When Ag1 Mg1 Zr1 [P4/nmm] is calculated with DFT (PBEsol), the frequency of the lowest Γ-point optical mode (negative values denote imaginary frequencies) is 79.75 cm⁻¹, the phonon contribution to the basal-plane electrical resistivity at 300 K is 9.956 μΩ·cm, the phonon-limited resistivity along the c axis at 300 K is 13.91 μΩ·cm, the electron-phonon coupling constant λ is 0.222 and the electron mean free path λ (300 K) is 16.12 nm.
When Ac1 Na1 O1 Se1 [P4/nmm] is calculated with r2SCAN meta-GGA, the VB1–VB2 splitting is 0.00 eV.
When Ru2BrCl5 [Pmmn] is calculated with r2SCAN+rVV10, the atomic volume is 23 Å³ per atom.
When a fluorine–calcium divacancy (V_F–V_Ca) in cubic CaF2 is calculated with HSE06 hybrid DFT (remark: the host may rearrange around v_Ca–v_F(+2); a lower state of v_Ca–v_F(+2) may be missing; the host may rearrange around v_Ca(+1); a lower state of v_Ca(+1) may be missing), the E_bind (Fermi level at the host's own trapped hole's level, energy released on pairing) is -0.01 eV.
We ran r2SCAN+U on Mg1 O8 V3 [C2/c] and found that its maximum local spin magnetic moment μ_spin within a sphere is 0.70 μ_B and its energy difference E_non-AM − EAM between the most stable non-altermagnetic and altermagnetic orders is -0.3 meV per magnetic atom.
When ullmannite-type IrSbSe is calculated with r2SCAN meta-GGA, the E_hull is 0.0 meV/atom, the crystal binding energy relative to isolated atoms is 4.61 eV per atom, the D_calc is 10.8 g/cc and the SOC-corrected formation energy is -0.531 eV per atom. Measurements on it find a density of 11.04 g/cm³ (pyrite type, 298 K, ordered, X-ray density).
We ran PET-OMat-S (machine-learned potential) on Au1 Ca2 Co3 [R-3m] (remark: without LO-TO splitting) and found that its highest-frequency Γ mode without LO–TO splitting is 231 cm⁻¹.
We ran HSE06 hybrid DFT on C 1s in 3C-SiC and found that its binding energy with respect to the top of the valence band is 280.80 eV.
We ran SCAN+rVV10 on Cd1 Te2 Zn1 [I-42d] and found that its E_form is -0.4 eV per atom.
We ran perturbation theory (r2SCAN) on Si1 Sn2 Te6 [C2/c] and found that its high-frequency dielectric constant used as input to AMSET is 11.0.
We ran r2SCAN meta-GGA on Bi2 Mn1 Ti4 [I4/mcm] and found that its magnetization is 0.081 T and its spin polarization P at the Fermi energy is 78 %.
We ran r2SCAN+rVV10 on YAg3Cl6 [R-3] and found that its electron effective mass m* is 0.39 m0.
We ran HSE06 hybrid DFT on Au1 Ba8 Sb5 [I-4] and found that its calculated smallest valence-to-conduction band separation at the same k-point is 1.30 eV, its calculated band-gap energy (incl. SOC) is 0.91 eV and its calculated direct gap Eg,dir with spin-orbit coupling included is 1.06 eV.
We ran r2SCAN meta-GGA on Mo1 Ni1 Ru2 [P4/mmm] and found that its atomic volume is 13 Å³ per atom.
We ran r2SCAN meta-GGA on a neutral Ga vacancy in HfCo2Ga [Fm-3m] (32-atom cell, from the pure elements) and found that its E_form is 4.4 eV.
We ran r2SCAN + SOC on n-type conduction in Ba3 Ge2 N2 [P2_1/m] (remark: The undoped crystal's own electrons and holes change the coefficient by 10 μV/K or more up to 10²¹ per cm³ at 300 K, up to 10²¹ at 600 K and up to 10²¹ at 900 K, and the second set's often at heavier doping and lower temperature too. Those values hang on the overlap, and on giving electrons and holes the same relaxation time. r2SCAN can close a real gap. HSE06 gives these bands no gap) and found that its thermoelectric power (TEP) at 300 K with doping of 1e+18 per cubic centimetre is -6 μV/K, its thermoelectric power (TEP) at 300 K with doping of 1e+19 per cubic centimetre is -6 μV/K, its thermoelectric power (TEP) at 300 K with doping of 1e+20 per cubic centimetre is -6 μV/K and its thermoelectric power (TEP) at 300 K with doping of 1e+21 per cubic centimetre is -4 μV/K.